First-principles data

| Formula | Space group | Method | Result |
|---|---|---|---|
| orthorhombic CuInMg2 | Cmmm, orthorhombic | DFT (r2SCAN) | unit-cell volume (Z = 2) 151.4 Å³ |
| orthorhombic HgSSeZn | P222_1, orthorhombic | PET-MAD-S 1.6 (machine-learned potential) | unit-cell volume 194.4 Å³; number of atoms in the cell 8 |
| trigonal Mn6NiSiTi4 | P-3m1, trigonal | DFT (r2SCAN) | unit-cell volume (12 atoms) 171.6 Å³ |
| MoPt | Pmma | DFT (r2SCAN) | conventional cell volume (4 atoms) 60.67 Å³ |
| Na2Hg2TeSe | C2/m | r2SCAN+SOC | unit-cell volume 741.5 Å³; number of formula units Z 4 |
| monoclinic CaLa6Mg | C2/m, monoclinic | DFT (r2SCAN) | cell volume 583.0 Å³; number of atoms in the cell 16; volume per atom 36.44 Å³ |
| orthorhombic Ag2CsI3 | Pnma, orthorhombic | DFT (r2SCAN) | volume of the conventional unit cell 986.4 Å³; number of formula units Z 4 |
| La3Pb5 | Cmcm | DFT (r2SCAN) | volume of the conventional unit cell (32 atoms) 1001 Å³; volume per atom 31.28 Å³ |
| tetragonal BaSe3Ti | P4mm, tetragonal | SOGGA | unit cell volume (Z = 1) 123.0 Å³ |
| monoclinic B8C4S3Se | C2, monoclinic | hybrid DFT (HSE06) | volume of the conventional unit cell (32 atoms) 286.5 Å³ |
| monoclinic Al2CaHfO6 | C2/c, monoclinic | DFT (r2SCAN) | unit-cell volume 484.8 Å³; number of formula units Z 4; volume per atom 12.12 Å³ |
| pilsenite (Bi4Te3) | R-3m | r2SCAN+D4 | unit cell volume (hexagonal axes) 734.4 Å³; number of formula units Z 3 |
| orthorhombic BHf3N5 | Pnma, orthorhombic | r2SCAN+rVV10 | unit cell volume 407.2 Å³; number of atoms in the cell 36 |
| alpha-AlNaO2 | - | r2SCAN+D4 | unit cell volume (hexagonal axes) 111.7 Å³; number of atoms in the cell 12; volume per atom 9.312 Å³ |
| hexagonal AuBiO2 | P6_3/mmc, hexagonal | DFT (r2SCAN) | unit-cell volume 147.8 Å³; number of formula units Z 2; volume per atom 18.47 Å³ |
| triclinic B3Ca2H13 | P1, triclinic | DFT (r2SCAN) | cell volume (Z = 1) 190.8 Å³ |
| Fe2Mo Laves phase | P6_3/mmc, hexagonal | DFT (r2SCAN) | unit cell volume 156.5 Å³; number of formula units Z 4 |
| monoclinic Al4Nb11 | P2/m, monoclinic | DFT (r2SCAN) | unit-cell volume 522.0 Å³; number of atoms in the cell 30 |
| orthorhombic Ga3Hf | Fmmm, orthorhombic | DFT (PBEsol) | volume of the conventional unit cell 264.1 Å³; number of formula units Z 4 |
| 3R-CaGe2 | R-3m, rhombohedral | DFT (r2SCAN) | unit cell volume (hexagonal axes, Z = 3) 215.0 Å³ |
| V3C2 | P21/m | DFT (r2SCAN) | cell volume V (10 atoms) 102.2 Å³ |
| Mg3GeSe4 | I-42m | SevenNet-0 (machine-learned potential) | volume of the conventional unit cell (16 atoms) 452.4 Å³ |
| tetragonal Mn24Na5O48 | P4/m, tetragonal | r2SCAN+U | unit cell volume (77 atoms) 830.1 Å³ |
| rhombohedral AlLaO3 | - | SCAN | unit cell volume (hexagonal axes) 325.2 Å³; number of formula units Z 6 |